First-principles data

| compound | space group | theory | unit-cell volume [Å³] | number of formula units Z |
|---|---|---|---|---|
| russellite bismuth tungstate | - | optB88-vdW | 501.5 | 4 |
| InGa2P3 | P3m1, #156 | PW91 | 137.2 | 1 |